DFT results

Compound, Space group, Theory, ΔE_f [eV per atom]
Sr3IrO6, P21/c, r2SCAN, -2.3